Computed values

1. Sr2NiIrO6 [P1]: r2SCAN+U and PBEsol+U maximum longitudinal piezoelectric coefficient e33* 0.63 C/m², hydrostatic piezoelectric strain coefficient (magnitude) 0.4 pC/N, thin-film piezo coefficient e31f (max.) 1.17 C/m²
2. Fm-3m Pt(111) on Fm-3m YN(100): r2SCAN+rVV10 (remark: this method failed a lab check: work of separation) separation work 2.36 J m⁻²
3. VCrB4 [I-4m2]: DFT (r2SCAN) V 3d electron count per atom (filled states) 3.9, V 3d-band center vs. EF (occupied states) -3.27 eV, Cr 3d electron count per atom (filled states) 5.0, Cr 3d-band center vs. EF (occupied states) -3.05 eV, B 2p electron count per atom (filled states) 2.6, B 2p-band center vs. EF (occupied states) -6.15 eV
4. TaRhSr4O8 [Cmmm, No. 65], 300 K: DFT (r2SCAN) lattice thermal conductivity along the a axis within a single 100 nm grain 2.7 W m⁻¹ K⁻¹, lattice thermal conductivity along the b axis within a single 100 nm grain 2.1 W m⁻¹ K⁻¹, intragrain lattice thermal conductivity along c for a grain size of 100 nm 2.7 W m⁻¹ K⁻¹
5. AuSc2Ge [P2_1/m, No. 11]: DFT (r2SCAN) N(EF) including spin-orbit coupling 0.64 per eV per atom
6. La6US12 [R-3]: r2SCAN+rVV10 atomic volume 27.3 Å³ per atom
7. Ba4Ta2O9 [P63/m]: DFT (r2SCAN) formation energy relative to the convex hull 0.0 meV atom⁻¹, atomization energy per atom 6.54 eV per atom, density 6.59 g/cm^3, formation energy per atom including spin-orbit coupling -3.231 eV per atom
8. (111) palladium diantimonide surface [Pa-3, No. 205], a half layer of Sb termination above 3 Sb: DFT (r2SCAN) workfunction 4.53 eV